First-principles data

Formula & Symmetry & Functional & Remark & Result \\
\hline
Mn2Pd5Sn & No. 55 & DFT-r2SCAN & - & unit cell volume 249.3 Å³; number of atoms in the cell 16; volume per atom 15.58 Å³ \\
BaCa2GaO4F & No. 140 & DFT-PBEsol & - & unit cell volume (36 atoms) 484.2 Å³ \\
Sc17SnSe18S18 & P-1 & DFT-r2SCAN & - & unit cell volume 2338 Å³; number of atoms in the cell 108 \\
Hg2SnSiAs4 & I-42m & TM & - & unit cell volume 413.9 Å³; number of atoms in the cell 16 \\
Cd3PbS3Se & P4/mmm & TM & - & unit cell volume (Z = 1) 177.7 Å³; volume per atom 22.22 Å³ \\
CdHgZnSe3 & No. 156 & PBE+D3(BJ) & - & unit cell volume (12 atoms) 327.0 Å³ \\
MgH4O2BrCl & No. 8 & DFT-HSE06 & - & unit cell volume (Z = 2) 273.2 Å³; volume per atom 15.18 Å³ \\
Ba3NBi & P63/mmc & PET-OMAD-S (machine-learned potential) & - & unit cell volume 334.1 Å³; number of atoms in the cell 10; volume per atom 33.41 Å³ \\
TiPo & P63/mmc & DFT-PBEsol & - & unit cell volume (4 atoms) 90.21 Å³ \\
Sc5TiIn6 & Immm & DFT-PBEsol & - & unit cell volume 505.3 Å³; number of atoms in the cell 24; volume per atom 21.05 Å³ \\
Sn4Si3Ge3 & No. 8 & GFN1-xTB (tight binding) & - & unit cell volume 525.5 Å³; number of formula units Z 2 \\
CaCuZn2Se4 & No. 121 & PET-MAD-S 1.6 (machine-learned potential) & - & unit cell volume (Z = 2) 398.9 Å³; volume per atom 24.93 Å³ \\
Na3B2Ta2NbO12 & No. 38 & SevenNet-l3i5 (machine-learned potential) & - & unit cell volume 522.7 Å³; number of formula units Z 2 \\
InGa4Bi & No. 191 & PET-OMat-S (machine-learned potential) & doubtful: it relaxed to a cell whose proportions differ from the given one's by over 8% & unit cell volume (6 atoms) 140.4 Å³ \\
SrYIn & P4/nmm & DFT-r2SCAN & - & unit cell volume 216.7 Å³; number of formula units Z 2 \\
Cu2PbAs2 & No. 122 & PET-OMAD-S (machine-learned potential) & - & unit cell volume 427.4 Å³; number of formula units Z 4 \\
TiMo7 & No. 123 & EAM (force field) & - & unit cell volume 126.4 Å³; number of atoms in the cell 8 \\
TaNbMo2 & No. 10 & PET-OMAD-S (machine-learned potential) & - & unit cell volume 65.36 Å³; number of formula units Z 1 \\
CsSrNp2O7 & No. 123 & DFT-r2SCAN & - & unit cell volume 199.4 Å³; number of formula units Z 1; volume per atom 18.13 Å³ \\
RuWPt4Al8 & No. 12 & OFR2 & - & unit cell volume (28 atoms) 427.1 Å³ \\
BeAlGeN3 & No. 9 & DFT-PBE & - & unit cell volume 236.6 Å³; number of atoms in the cell 24 \\
Zr4CN & No. 119 & DFT-r2SCAN & - & unit cell volume 203.3 Å³; number of atoms in the cell 12 \\
MgAuZn2 & No. 139 & DFT (LDA) & - & unit cell volume 119.2 Å³; number of formula units Z 2 \\
SrEuTi2O5 & No. 123 & DFT-r2SCAN & - & unit cell volume (9 atoms) 115.0 Å³ \\